Fe6SnGe in P4/mmm
functional: LAK
total magnetic moment: 16.23 μB per formula unit

V₄S₇Se in R3m, No. 160
functional: LDA
remark: another spin order may be lower
total magnetic moment: 2.09 μB per formula unit

Fe₂N in P3̄1m, No. 162
functional: WC
total magnetic moment: 2.64 μB per formula unit

Li₃MgTi₆V₂N₁₂ in P1̄, No. 2
functional: r2SCAN
total magnetic moment: 0.00 μB per formula unit

VW2C3 in P63/mmc
functional: r2SCAN
total magnetic moment: 0.00 μB per formula unit

NaBaAl₄O₆N in Pna2₁, No. 33
functional: PBEsol
total magnetic moment: 0.00 μB per formula unit

Ba3Ga2NbO9 in P-3m1
functional: r2SCAN
total magnetic moment: 1.00 μB per formula unit

CrVWO₆ in P3̄1c, No. 163
functional: r²SCAN+U
total magnetic moment: 5.00 μB per formula unit

La₂AcRhO₇ in Cmcm, No. 63
functional: r2SCAN
remark: the magnetic order is undecided
total magnetic moment: 2.00 μB per formula unit

1T-NiTe2 in P-3m1
functional: optB86b-vdW
total magnetic moment: 0.00 μB per formula unit

Ag16Zn8GeSi7Se32 in I-4
functional: r²SCANh
total magnetic moment: 0.00 μB per formula unit

Rb4WS5 in P21/m
functional: r2SCAN
total magnetic moment: 0.00 μB per formula unit